Q: What does r²SCAN give for the strontium tin titanium oxide SrSn3Ti4O12 (space group Amm2, No. 38) (-1% [010] uniaxial strain) (remark: doubtful)?
A: The CBM effective mass is 1.33 m0.

Q: What does r²SCAN give for the magnesium zinc oxide MgZn2O3 (space group Cc, No. 9)?
A: The CBM effective mass is 0.28 m0.

Task: estimate the HSE06+D3 result for C7H5NO5 (space group P-1, No. 2) (+0.8% biaxial strain parallel to (100)).
Answer: CBM effective mass 3.26 m0

Q: What does r²SCAN give for the sodium lead protactinium oxide Na2PbPa2O7 (space group Imm2, No. 44)?
A: The CBM effective mass is 8.40 m0.